Computed values

## P4_2/nmc ZrO2(100) on top of F-43m ScNiSb(110)
r2SCAN+rVV10 with HSE06 band edges results
valence-band offset (ZrO2 minus ScNiSb): -4.74 eV
conduction-band offset (ZrO2 minus ScNiSb): 0.590 eV

## R-3c InF3(10-14) on top of F-43m InAs(110)
r2SCAN+rVV10 with HSE06 band edges results
valence-band offset (InF3 minus InAs): -5.46 eV
conduction-band offset (InF3 minus InAs): 0.686 eV